Simulation summary

Q: What does rVV10 give for C (#166) (remark: doubtful: the cell's symmetry or starting geometry may have kept it from a lower structure)?
A: The cell volume V (hexagonal axes) is 110.0 Å³ and the number of atoms in the cell is 12.

Task: estimate the r²SCAN result for ordered Hg₀.₅Zn₀.₅S (#33).
Answer: cell volume V 360.3 Å³ and number of atoms in the cell 16

Q: What does GGA-PBEsol give for Au₈Ga₂Sb (#12)?
A: The cell volume V (Z = 2) is 391.1 Å³.

Task: estimate the HSE12s result for Al₂Ir (#47).
Answer: cell volume V (Z = 2) 84.23 Å³

Task: estimate the GGA-PBEsol result for zinc-blende ZnSe (F-43m).
Answer: cell volume V (8 atoms) 179.2 Å³ and volume per atom 22.40 Å³

Task: estimate the LAK result for Hf₄PdCu (#123).
Answer: cell volume V (Z = 1) 118.5 Å³

Q: What does r²SCAN+D3(BJ) give for RbMgH2F (P4/mmm)?
A: The cell volume V (5 atoms) is 66.60 Å³.

Task: estimate the r²SCAN+rVV10 result for In8Bi3 (C2/m).
Answer: cell volume V 612.5 Å³ and number of formula units Z 2

Task: estimate the r²SCAN result for Ti₃Cu₅ZnIn (#160).
Answer: cell volume V (hexagonal axes) 423.0 Å³, number of formula units Z 3 and volume per atom 14.10 Å³

Task: estimate the SevenNet-0 (machine-learned potential) result for AgAsSe (P21/m) (remark: doubtful: it relaxed to a cell whose proportions differ from the given one's by over 8%).
Answer: cell volume V 135.4 Å³ and number of formula units Z 2

Task: estimate the GGA-PBEsol result for TiNb₂Pb (#131).
Answer: cell volume V (Z = 2) 147.6 Å³ and volume per atom 18.45 Å³

Task: estimate the GGA-PBEsol result for Sr₂GaNbO₆ (#87).
Answer: cell volume V (20 atoms) 243.6 Å³

Task: estimate the GGA-PBEsol result for Sc₂GeSiO₇ (#8).
Answer: cell volume V (22 atoms) 262.8 Å³

Q: What does GGA-PBEsol give for AuAgIn (F-43m)?
A: The cell volume V is 258.4 Å³ and the number of atoms in the cell is 12.

Task: estimate the rev-vdW-DF2 result for LaHTeS (#6).
Answer: cell volume V (8 atoms) 209.4 Å³

Q: What does HISS give for Mo2PtRh (Cmmm)?
A: The cell volume V is 115.5 Å³, the number of formula units Z is 2 and the volume per atom is 14.44 Å³.

Task: estimate the r²SCANh result for monoclinic Rb₂MoO₄.
Answer: cell volume V (Z = 4) 564.5 Å³ and volume per atom 20.16 Å³

Q: What does r²SCAN give for Cu₈Bi (#14)?
A: The cell volume V (Z = 8) is 1017 Å³.

Q: What does r²SCAN give for SrNdAlGeO₆ (#85)?
A: The cell volume V is 216.4 Å³, the number of formula units Z is 2 and the volume per atom is 10.82 Å³.

Q: What does r²SCAN+rVV10 give for I-Cu₂MoS₄?
A: The cell volume V is 290.5 Å³, the number of formula units Z is 2 and the volume per atom is 20.75 Å³.

Q: What does GGA-PBEsol give for DyHO2 (P21/m)?
A: The cell volume V is 86.59 Å³ and the number of formula units Z is 2.

Q: What does r²SCAN give for Ta₃Fe₂Si (#5)?
A: The cell volume V is 1729 Å³ and the number of atoms in the cell is 120.

Task: estimate the GFN1-xTB (tight binding) result for SnGe₃Si₈ (#156).
Answer: cell volume V (Z = 1) 279.6 Å³ and volume per atom 23.30 Å³

Task: estimate the PBE+D3 result for B3 AlP.
Answer: cell volume V (8 atoms) 164.0 Å³